{"formula": "Y3PS2", "sg": "P-3m1", "xc": "vdW-DF3-opt2", "volume of the unit cell [Å³]": 127.7, "number of formula units Z": 1}